| compound | space group | observed | functional | result |
|---|---|---|---|---|
| monoclinic sodium technetium fluoride (Na2TcF7) | C2/c, no. 15 | - | r²SCAN | energy above the convex hull 0.0 meV atom⁻¹; cohesive energy per atom 4.09 eV per atom; density 3.57 g/cm^3 |
| orthorhombic BiVO4 (bismuth vanadate) | Pbcn, no. 60 | density 6.69 g/cm³ (pucherite) | r²SCAN | energy above the convex hull 8 meV atom⁻¹; cohesive energy per atom 5.16 eV per atom; density 6.74 g/cm^3; E_form (SOC) -2.018 eV per atom |
| orthorhombic uranium tin sulfide (USn2S4) | Pbam, no. 55 | - | r2SCAN+rVV10 | energy above the convex hull 60 meV atom⁻¹; cohesive energy per atom 4.61 eV per atom; density 4.99 g/cm^3 |
| rhombohedral cesium rubidium gallium chloride (CsRbGa2Cl8) | R-3, no. 148 | - | r2SCAN+rVV10 | energy above the convex hull 8 meV atom⁻¹; cohesive energy per atom 3.33 eV per atom; density 2.86 g/cm^3 |
| cubic barium zirconium tin oxide (Ba2ZrSnO6) | Fm-3m, no. 225 | - | r²SCAN | energy above the convex hull 0.0 meV atom⁻¹; cohesive energy per atom 6.06 eV per atom; density 6.67 g/cm^3; E_form (SOC) -3.052 eV per atom |
| monoclinic yttrium vanadium fluoride (YVF7) | P21/c, no. 14 | - | r2SCAN+U | energy above the convex hull 0.0 meV atom⁻¹; density 3.70 g/cm^3 |
| monoclinic yttrium copper sulfide (YCuS2) | P21/c, no. 14 | - | r²SCAN | energy above the convex hull 0.0 meV atom⁻¹; cohesive energy per atom 5.09 eV per atom; density 4.84 g/cm^3 |
| LiTiCoGe | F-43m | - | r²SCAN | energy above the convex hull 0.0 meV atom⁻¹; cohesive energy per atom 4.22 eV per atom; density 6.39 g/cm^3 |
| monoclinic rubidium radium oxide (Rb2Ra2O3) | C2/m, no. 12 | - | r2SCAN+rVV10 | energy above the convex hull 34 meV atom⁻¹; cohesive energy per atom 3.87 eV per atom; density 6.03 g/cm^3; E_form (SOC) -1.944 eV per atom |
| Fe2ScCl8 | Cm | - | r2SCAN+U+rVV10 | energy above the convex hull 107 meV atom⁻¹; density 2.56 g/cm^3 |
| trigonal VSrSeO6 | P-31c, no. 163 | - | r²SCAN | energy above the convex hull 147 meV atom⁻¹; cohesive energy per atom 4.91 eV per atom; density 4.52 g/cm^3 |
| cubic HfFeRuSn intermetallic | F-43m, no. 216 | - | r²SCAN | energy above the convex hull 101 meV atom⁻¹; cohesive energy per atom 5.49 eV per atom; density 11.96 g/cm^3; E_form (SOC) -0.343 eV per atom |
| Ruddlesden–Popper Sr3Ti2O7 | I4/mmm | - | r²SCAN | energy above the convex hull 0.0 meV atom⁻¹; cohesive energy per atom 6.28 eV per atom; density 5.05 g/cm^3 |
| MnGaCl5 | C2/c | - | r2SCAN+U+rVV10 | energy above the convex hull 49 meV atom⁻¹; density 2.76 g/cm^3 |
| triclinic platinum vanadium sulfide (PtVS4) | P1, no. 1 | - | r2SCAN+rVV10 | energy above the convex hull 73 meV atom⁻¹; cohesive energy per atom 4.57 eV per atom; density 5.41 g/cm^3; E_form (SOC) -0.682 eV per atom |
| orthorhombic ZnSrOSe | Pnma, no. 62 | - | r²SCAN | energy above the convex hull 21 meV atom⁻¹; cohesive energy per atom 4.14 eV per atom; density 4.90 g/cm^3 |